First-principles data

- Ti3Pd2Pt3 (Immm): r2SCAN meta-GGA D(EF) 0.73 per eV per atom
- Pd2Au3In8 (Cmmm): DFT (PBEsol) mean atomic volume 21.3 A^3/atom
- GaAs (gallium(III) arsenide), vacancy-sulfur pair (VAs–SAs): r2SCAN meta-GGA (remark: S_As–v_As can rearrange into a lower defect) metastable trap level Et − Ev (2+/+) 0.30 eV
- Sr4TeS3 (R-3m): r2SCAN+rVV10 heat capacity per unit mass at constant volume and 298 K 0.332 J g⁻¹ K⁻¹
- Sn6GeSi5 (P3m1), +1.5% biaxial strain in the (11-20) plane: DFT (PBEsol) mean atomic volume 27.5 A^3/atom
- Ta2RhPd6 (C2/m): r2SCAN meta-GGA shortest Ta–Pd distance 2.66 Å, shortest Ta–Rh distance 2.67 Å, Pd–Pd nearest-neighbor distance 2.68 Å
- Ta2Co2Zn (P4/mbm): r2SCAN meta-GGA G 86.8 GPa, Young's modulus 226 GPa, transverse contraction ratio 0.30, crystal density 12.7 g/cm3, K 191 GPa, universal anisotropic index 0.40
- V3C2As (P63/mmc): r2SCAN meta-GGA 4p-projected electron count per As site in the occupied bands 3.6, EF-referenced center of mass of the occupied As 4p partial DOS -4.42 eV
- Ti4CN3 (Pm-3m), C 1s core level, reference: graphite, in space group 194: r2SCAN meta-GGA BE relative to EF 281.97 eV, BE shift -2.43 eV, initial-state term of the binding energy shift ΔEB -1.08 eV, final-state part of the XPS binding energy shift -1.35 eV
- TlSrMnCl5 (C2/c): HSE06 hybrid DFT highest Mn on-site moment magnitude within atom-centered spheres 4.36 μ_B
- AlB3P2As2 (P3m1), +2% biaxial strain in the (0001) plane, other dimensions held: DFT (PBEsol) wavenumber of the lowest-lying optical phonon at the Brillouin zone centre (negative if imaginary) 68.51 cm⁻¹
- Ba2PdAl3 (P63/mmc): r2SCAN meta-GGA (remark: metallic, and in good metals electrons carry most of the heat) bulk-to-shear modulus ratio 1.72, longitudinal sound velocity vL 3.70 km s⁻¹, transverse sound velocity 2.12 km s⁻¹, mean sound velocity vm 2.35 km s⁻¹, Debye temperature 238 K, theoretical minimum κL 0.51 W/m-K
- Cu2Zn2SSe3 (Cmmm): PET-MAD-S 1.6 (machine-learned potential) (remark: without LO-TO splitting) highest-frequency Γ mode without LO–TO splitting 255 cm⁻¹
- La3Ga2Si4 (C2/m): r2SCAN meta-GGA reflectance at 450 nm 42 %, reflectance at 550 nm 50 %, reflectance at 633 nm 53 %, reflectance at 650 nm 54 %
- CaFe2Si2 (101) surface (I4/mmm), 3.6 Å film: HSE06 hybrid DFT (remark: doubtful) spin polarization ratio near the Fermi energy 90.93 %
- BaMg2Zn2 (I4/mmm): r2SCAN meta-GGA reflectance at 450 nm 65 %, reflectance at 550 nm 69 %, reflectance at 633 nm 68 %, reflectance at 650 nm 68 %